DFT results

## AlHfBO$_5$ (P3$_1$, no. 144)
the learned potential PET-MAD, at its own relaxed structure and not DFT's results
mean atomic volume of the MLFF-optimized structure: 10.05 Å³ per atom
MLIP formation energy (MLIP-relaxed structures): -3.097 eV/atom
ΔE$_{MLIP}$ vs. competing phases (all phases MLIP-relaxed): 189 meV per atom

## copper tantalum selenide (CuTaSe$_3$) (P2$_1$/m, no. 11)
the learned potential PET-MAD, at its own relaxed structure and not DFT's results
mean atomic volume of the MLFF-optimized structure: 23.43 Å³ per atom
MLIP formation energy (MLIP-relaxed structures): -0.706 eV/atom
ΔE$_{MLIP}$ vs. competing phases (all phases MLIP-relaxed): 9 meV per atom